Q: What does r²SCAN+U give for BaRu2O8 (C2/m)?
A: The conventional cell volume is 360.8 Å³, the number of atoms in the cell is 22 and the volume per atom is 16.40 Å³.